Ag$_3$SnI$_2$F$_6$ in C2/m
functional: r²SCAN
average Bader charge of Ag: 0.65 e
average Bader charge of Sn: 2.82 e
average Bader charge of I: -0.10 e
average Bader charge of F: -0.76 e